Simulation summary

compound & symmetry & system & method & result \\
\hline
Sr$_{2}$Au$_{7}$Ga$_{2}$ & C2/m, monoclinic & - & r2SCAN & mean atoms-in-molecules (AIM) basin volume for Sr 18.8 Å³; mean atoms-in-molecules (AIM) basin volume for Au 24.3 Å³; mean atoms-in-molecules (AIM) basin volume for Ga 16.8 Å³ \\
Mo2NbTe6 & C2/m & - & rev-vdW-DF2 & ΔE$_{f}$ -0.2 eV/atom \\
Ga$_{4}$PAsSb$_{2}$ & Amm2, orthorhombic & under 1.5 GPa pressure & HSE06 & computed lowest direct band-gap energy E$_{dir}$ 0.801 eV; median photon energy hν for optical transitions 4.501 eV \\
Cu$_{2}$GeI$_{4}$ & P$\bar{3}$m1, trigonal & H in an interstitial position & the study of a defect (r2SCAN+rVV10, against HSE06's band edges) & defect formation energy at mid-gap under the most favorable growth conditions 1.49 eV \\
Mn2Fe3Al3 & Immm & - & r2SCAN & g(E$_{F}$) 0.48 per eV per atom \\
SrYAuSi$_{3}$ & Fmmm, orthorhombic & - & r2SCAN & shortest Si–Si distance 2.34 Å; nearest-neighbour bond length d(Au–Si) 2.37 Å; nearest-neighbour bond length d(Sr–Si) 3.22 Å; nearest-neighbour bond length d(Y–Au) 3.23 Å \\
Fe$_{6}$AlGe & R$\bar{3}$m, rhombohedral & (11$\bar{2}$0) slab & r2SCAN & specific surface energy 1.9 J m-2 \\
NbVFe & Amm2, orthorhombic & - & r2SCAN & average Nb Bader charge 0.60 e; average V Bader charge 0.19 e; average Fe Bader charge -0.79 e \\
olivine-type Mg$_{2}$GeS$_{4}$ & - & (121) slab, outermost layer S, subsurface 2 S & r2SCAN & displacement of surface sulfur atoms away from the middle of the slab -0.14 Å \\
BaCu(CO3)F2 & P63/m & - & r2SCAN & energy above hull (E$_{hull}$) 8 meV per atom; atomization energy per atom 5.29 eV/atom; D$_{calc}$ 5.01 g/cm^3 \\
Cs$_{2}$MoI$_{2}$Cl$_{4}$ & I4/mmm, tetragonal & - & r2SCAN+U+rVV10 & VB1–VB2 splitting in the spin channel of the VBM 0.00 eV \\
USnN & P4/nmm, tetragonal & - & r2SCAN & width of the photon-energy range with hyperbolic dispersion 0.00 eV; mean imaginary part of the interband dielectric function from 800 to 2500 nm 27 \\
ZrHf2SSe5 & P3m1 & - & DD-r2SCANH & computed bandgap 1.2 eV \\
Ti$_{5}$Ta$_{2}$Mo$_{5}$ & C2/m, monoclinic & - & r2SCAN & atomic volume 16 Å³/atom \\
CdMg$_{6}$S$_{7}$ & R3m, rhombohedral & - & PBEsol & Debye temperature derived from elastic moduli 316.8 K \\
TiVCo & Amm2, orthorhombic & - & r2SCAN & product of resistivity and electron mean free path along the least favourable axis 33.4 ×10⁻¹⁶ Ω m² \\